Computed values

Au₄CdK₂S₄ [Ibam]
functional: DFT-r2SCAN
position of the strongest infrared absorption band: 204 cm^-1
IR intensity of the most intense mode: 145 km/mol
total IR intensity: 1127 km/mol
maximum polar LO phonon wavenumber: 359 cm^-1

Bi₁₄O₃₆Se₅ [C2]
functional: DFT-r2SCAN
position of the strongest infrared absorption band: 869 cm^-1
IR intensity of the most intense mode: 3444 km/mol
total IR intensity: 47893 km/mol
maximum polar LO phonon wavenumber: 910 cm^-1